{"compound": "monoclinic rubidium potassium uranium chloride Rb2KUCl8", "space_group": "P2/m", "method": "r2SCAN+U shifted to the HSE06 gap", "calculated energy difference ΔE (absorption onset minus band gap) [eV]": 0.05, "direct absorption edge (α = 10 μm⁻¹) [eV]": 2.38, "α at 589 nm (direct transitions only) [per μm]": 0.00, "ideal solar cell efficiency η (thickness L = 0.5 μm, direct absorption) [%]": 14.8}
{"compound": "monoclinic silver manganese chromium selenide Ag2MnCr2Se6", "space_group": "C2/m", "method": "r2SCAN shifted to the HSE06 gap", "calculated energy difference ΔE (absorption onset minus band gap) [eV]": 0.30, "direct absorption edge (α = 10 μm⁻¹) [eV]": 0.98, "α at 589 nm (direct transitions only) [per μm]": 35, "ideal solar cell efficiency η (thickness L = 0.5 μm, direct absorption) [%]": 3.7}
{"compound": "monoclinic sodium calcium tantalum phosphide Na5CaTaP4", "space_group": "Cc", "method": "r2SCAN shifted to the HSE06 gap", "calculated energy difference ΔE (absorption onset minus band gap) [eV]": 0.26, "direct absorption edge (α = 10 μm⁻¹) [eV]": 2.56, "α at 589 nm (direct transitions only) [per μm]": 0.00, "ideal solar cell efficiency η (thickness L = 0.5 μm, direct absorption) [%]": 13.5}
{"compound": "orthorhombic InZnON", "space_group": "Pca21", "method": "r2SCAN shifted to the HSE06 gap", "calculated energy difference ΔE (absorption onset minus band gap) [eV]": 0.02, "direct absorption edge (α = 10 μm⁻¹) [eV]": 2.20, "α at 589 nm (direct transitions only) [per μm]": 9.4, "ideal solar cell efficiency η (thickness L = 0.5 μm, direct absorption) [%]": 32.9}
{"compound": "tetragonal SnCs2Br5Cl", "space_group": "I4mm", "method": "r2SCAN+rVV10 shifted to the HSE06 gap", "calculated energy difference ΔE (absorption onset minus band gap) [eV]": 0.49, "direct absorption edge (α = 10 μm⁻¹) [eV]": 3.76, "α at 589 nm (direct transitions only) [per μm]": 0.00, "ideal solar cell efficiency η (thickness L = 0.5 μm, direct absorption) [%]": 5.6}